First-principles data

## SiTeS(100) slab (space group P21/c, #14)
r²SCAN+rVV10 results
surface ionization energy: 5.83 eV

## SrMg5P4(10-12) slab (space group P-3m1, #164), top layer Mg, then Mg and P, from the bulk band edges
DFT-HSE06 results
surface ionization energy: 4.00 eV

## K2Zn(NH2)4 (space group P-1), (110) surface, ending in 2 H over H, from the bulk band edges
DFT-r2SCAN results
surface ionization energy: 3.69 eV

## Ca2Ge3O8 (space group C2/m), (100) surface, ending in Ca over 4 O, from the bulk band edges
DFT-HSE06 results
surface ionization energy: 4.17 eV

## AsTeS2(010) slab (space group P1, #1), top layer S, then AsTe, from the bulk band edges
r²SCAN+rVV10 results
surface ionization energy: 5.28 eV

## rock-salt chromium mononitride(111) slab (space group Fm-3m, #225), top layer half a plane of Cr, then N, from the bulk band edges
DFT-HSE06 results
surface ionization energy: 4.10 eV

## AgScS2 (space group P-3m1), (10-12) surface, ending in S over AgSc, from the bulk band edges
DFT-HSE06 results
surface ionization energy: 6.09 eV

## Ca2Sn2S5 (space group Cmc21), (100) surface, ending in Ca2Sn2S5 over Ca2Sn2S5, from the bulk band edges
DFT-HSE06 results
surface ionization energy: 5.61 eV

## Zn5Se3Te2(11-20) slab (space group R3m, #160), 8.2 Å thick layer
DFT-PBEsol results
surface ionization energy: 5.43 eV

## Pb7SnTe8(110) slab (space group Fm-3m, #225), top layer half a plane of Pb4Te4, then Pb3SnTe4, from the bulk band edges
r²SCAN+rVV10 results
surface ionization energy: 4.33 eV

## Li2(BH4)(NH2) (space group R-3, #148), (11-20) surface plane, top layer H, then 2 H and Li, from the bulk band edges
DFT-r2SCAN results
surface ionization energy: 5.89 eV

## BaSr3Zr4O12 (space group Pm), (010) surface, ending in Sr2O2 over 2 O, from the bulk band edges
DFT-r2SCAN results
surface ionization energy: 4.37 eV

## gallium sesquisulfide (Ga2S3) (space group R-3m, #166), (01-15) surface plane, top layer S, then Ga2S, from the bulk band edges
r²SCAN+rVV10 results
surface ionization energy: 5.92 eV

## BaSi7N10(10-1) slab (space group Pc, #7), top layer half a plane of Si, then N, from the bulk band edges
DFT-HSE06 results
surface ionization energy: 7.05 eV

## In7GaO12(21-1) slab (space group C2/c, #15), top layer 3 O, then 2 O, from the bulk band edges
DFT-r2SCAN results
surface ionization energy: 6.85 eV

## rubidium fluorosulfite (RbSO2F) (space group P21/m, #11), (10-1) surface plane, top layer S, then 2 O, from the bulk band edges
DFT-HSE06 results
surface ionization energy: 7.41 eV